- ordered AlZrTe0.25Se0.75 (space group I4mm, tetragonal): SCAN+rVV10 (remark: doubtful: it includes the strain energy of another functional's geometry) energy of mixing from AlZrTe and AlZrSe in the P4/nmm structure 11.90 meV/atom